First-principles data

Q: What does PBEsol give for CuAgZnPd (P4mm)?
A: The elastic constant C13 is 143.4 GPa, the elastic constant C33 is 156.7 GPa, the elastic constant C44 is 84.72 GPa, the Drude plasma energy (mean over directions) is 7.075 eV, the Drude plasma energy (in the basal plane) is 6.956 eV and the Drude plasma energy (along c) is 7.308 eV.

Task: estimate the PBEsol result for ordered MgSe₀.₂Te₀.₈ (I4̄m2).
Answer: elastic constant C13 33.31 GPa, elastic constant C33 45.28 GPa, elastic constant C44 17.01 GPa, Poisson's ratio (Hill average) 0.356, longitudinal speed of sound in a polycrystal 3.823 km/s and transverse speed of sound in a polycrystal 1.806 km/s

Task: estimate the PBEsol result for AuMg₂N (R3m).
Answer: elastic constant C13 66.93 GPa, elastic constant C33 142.7 GPa, elastic constant C44 32.66 GPa, Poisson's ratio (Hill average) 0.322, longitudinal speed of sound in a polycrystal 4.437 km/s and transverse speed of sound in a polycrystal 2.273 km/s

Q: What does PBEsol give for AlScY₂S₆ (R3)?
A: The elastic constant C13 is 54.12 GPa, the elastic constant C33 is 93.65 GPa, the elastic constant C44 is 33.57 GPa, the Poisson's ratio (Hill average) is 0.334, the longitudinal speed of sound in a polycrystal is 5.797 km/s and the transverse speed of sound in a polycrystal is 2.891 km/s.

Q: What does PBEsol give for ThLiNSe (R3̄m)?
A: The elastic constant C13 is 44.98 GPa, the elastic constant C33 is 124.1 GPa, the elastic constant C44 is 48.12 GPa, the Poisson's ratio (Hill average) is 0.267, the longitudinal speed of sound in a polycrystal is 4.416 km/s and the transverse speed of sound in a polycrystal is 2.491 km/s.